Task: estimate the rigid-ion Morse (force field) result for Mg2SnO4 (magnesium orthostannate) [Pbam].
Answer: cell volume V 156.3 Å³ and number of atoms in the cell 14

Task: estimate the PBE+rVV10L result for β-gallium(III) nitride.
Answer: cell volume 93.25 Å³ and number of formula units Z 4

Task: estimate the rev-vdW-DF2 result for ZrTiC2 [Pmmn].
Answer: volume of the unit cell 92.15 Å³ and number of formula units Z 2

Task: estimate the hybrid DFT (HSE06) result for Sn2AsS [R-3m].
Answer: volume of the conventional unit cell (hexagonal axes, 12 atoms) 285.1 Å³

Task: estimate the HISS result for Nb3RuMo4 [P4/mmm].
Answer: conventional cell volume 127.3 Å³, number of atoms in the cell 8 and volume per atom 15.91 Å³

Q: What does DFT (PBEsol) give for RbVCl6 [R-3]?
A: The volume of the unit cell (hexagonal axes, Z = 3) is 608.6 Å³.

Q: What does r²SCAN+rVV10 give for NH4Cd2ClF4 [Pnma]?
A: The unit cell volume is 541.0 Å³ and the number of atoms in the cell is 48.

Q: What does DFT (r2SCAN) give for Y4InBi3As [P4/nmm]?
A: The volume of the unit cell is 532.8 Å³ and the number of formula units Z is 2.

Task: estimate the SevenNet-0 (machine-learned potential) result for LaFeGe3 [I4mm].
Answer: cell volume (10 atoms) 191.3 Å³

Task: estimate the r²SCAN+rVV10 result for VBiTe [Pmn21] (remark: not the ground state).
Answer: unit-cell volume 155.2 Å³ and number of formula units Z 2

Task: estimate the SevenNet-l3i5 (machine-learned potential) result for PtAg2 [I4/mmm].
Answer: volume of the conventional unit cell 103.0 Å³ and number of formula units Z 2

Q: What does DFT (PBEsol) give for Ga2AlP3 [Imm2]?
A: The conventional cell volume is 242.6 Å³, the number of atoms in the cell is 12 and the volume per atom is 20.22 Å³.

Q: What does r²SCAN+D3(BJ)-ATM give for ordered In0.8Ga0.2N [Immm]?
A: The unit cell volume (20 atoms) is 238.3 Å³.

Q: What does PBEsol+D3 give for MgZn3Se3Te [Cm]?
A: The unit cell volume is 394.1 Å³ and the number of formula units Z is 2.

Q: What does DFT (r2SCAN) give for BaMg2UN4 [Fmm2]?
A: The volume of the unit cell (Z = 4) is 490.2 Å³ and the volume per atom is 15.32 Å³.

Task: estimate the DFT (r2SCAN) result for MgHg3Se4 [Pmm2].
Answer: conventional cell volume 230.0 Å³, number of atoms in the cell 8 and volume per atom 28.75 Å³